First-principles data

Within r²SCAN+rVV10, Sn on the Si site in CuO3Si (space group Pmma) (12.5% Sn substitution) (remark: not the ground state) is found to have a theoretical gap between the highest occupied and lowest unoccupied levels of 1.158 eV.

Within r²SCAN+rVV10, Pd on the Ru site in Al2Ru (space group I4/mmm) (on 1 of 16 sublattice sites) is found to have a theoretical gap between the highest occupied and lowest unoccupied levels of 0.000 eV.

A sheet of Sn2Te2Se was studied in r²SCAN, where its theoretical gap between the highest occupied and lowest unoccupied levels equals 0.000 eV.

Within HSE, a neutral P vacancy defect (next to 4 In) in AsGaIn3P3 (space group Amm2) (32-atom host supercell) is found to have a theoretical gap between the highest occupied and lowest unoccupied levels of 0.000 eV.

A neutral As self-interstitial in As6GaIn6Sb (space group P1) (28-atom host supercell) was studied in DFT-LDA, where its theoretical gap between the highest occupied and lowest unoccupied levels equals 0.000 eV.

A neutral S vacancy defect (site 2 of 3) in BS4SrY (space group P21/m) (28-atom host supercell) was studied in PBE0, where its theoretical gap between the highest occupied and lowest unoccupied levels equals 2.063 eV.

Within HSE, O on the N site (next to 1 Zr) in Ba2N4TiZr (space group P4mm) (on 1 of 16 sublattice sites) is found to have a theoretical gap between the highest occupied and lowest unoccupied levels of 0.000 eV.

Cd2S6TeZn5 (space group R3m) was studied in DFT-LDA, where its theoretical gap between the highest occupied and lowest unoccupied levels equals 0.000 eV.

Within r²SCAN, Rh on the Zr site in t-O2Zr (on 1 of 16 sublattice sites) is found to have a theoretical gap between the highest occupied and lowest unoccupied levels of 0.889 eV.

Ir substituting for Si in beta-Sr2SiO4 (space group P21/c) (1 in 4) was studied in r²SCAN+rVV10, where its theoretical gap between the highest occupied and lowest unoccupied levels equals 1.105 eV.

Tl on the Si site (site 3 of 3) in orthorhombic BaSi2 (on 1 of 16 sublattice sites) was studied in GGA-PBEsol, where its theoretical gap between the highest occupied and lowest unoccupied levels equals 0.000 eV.

A neutral interstitial Cu atom in HNSr2 (space group R-3m) (28-atom host supercell) was studied in r²SCAN+rVV10, where its theoretical gap between the highest occupied and lowest unoccupied levels equals 0.470 eV.

Within r²SCAN+rVV10, Br on the S site (site 6 of 10) in S10Sn2Ti2Zr (space group P3m1) (on 1 of 30 sublattice sites) is found to have a theoretical gap between the highest occupied and lowest unoccupied levels of 0.000 eV.

Within r²SCAN, Mo on the Sb site in B2KO6Sb (space group R-3) (on 1 of 4 sublattice sites) is found to have a theoretical gap between the highest occupied and lowest unoccupied levels of 0.732 eV.

Mo on the Sn site in S4SnZr (space group Pmn21) (on 1 of 4 sublattice sites) was studied in r²SCAN0 (remark: doubtful: the run may have ended in a false, metastable or unconverged electronic or spin state), where its theoretical gap between the highest occupied and lowest unoccupied levels equals 0.000 eV, its total spin moment ms of the cell equals 0.500 Bohr magnetons and its largest atomic spin magnetic moment equals 0.634 Bohr magnetons.

Within HISS, KTl (space group P63/mmc) is found to have a theoretical gap between the highest occupied and lowest unoccupied levels of 0.000 eV.

Within OFR2, Si35C34O (space group P3) (remark: doubtful) is found to have a theoretical gap between the highest occupied and lowest unoccupied levels of 0.402 eV.

Na substituting for Bi in rhombohedral Bi2Se3 (space group R-3m) (1 in 14) was studied in DD-r²SCANH (remark: doubtful: the k-mesh, or the interpolation on it, may be too coarse), where its theoretical gap between the highest occupied and lowest unoccupied levels equals 0.110 eV.

Within vdW-DF-cx, P substituting for S in AgSbS (space group Pnma) (1 in 8) is found to have a theoretical gap between the highest occupied and lowest unoccupied levels of 0.000 eV.

Within HSE, Cl on the S site in S2Sr (space group C2/c) (on 1 of 16 sublattice sites) is found to have a theoretical gap between the highest occupied and lowest unoccupied levels of 0.000 eV.

Within HSE06+D3(BJ), Hf on the Bi site in kawazulite (Bi2SeTe2) (on 1 of 14 sublattice sites) is found to have a theoretical gap between the highest occupied and lowest unoccupied levels of 0.000 eV.

A neutral S vacancy defect (next to 2 Pd and 1 S) in PdPtS4 (space group P21/c) (24-atom host supercell) was studied in revPBE0, where its theoretical gap between the highest occupied and lowest unoccupied levels equals 1.331 eV.

Sb on the Se site (3-fold site) in Bi2O10Se3 (space group C2/c) (on 1 of 6 sublattice sites) was studied in r²SCAN, where its theoretical gap between the highest occupied and lowest unoccupied levels equals 0.715 eV.

Within GGA-PBEsol, Zn on the Al site in AlInPSb (space group P3m1) (on 1 of 9 sublattice sites) is found to have a theoretical gap between the highest occupied and lowest unoccupied levels of 0.000 eV.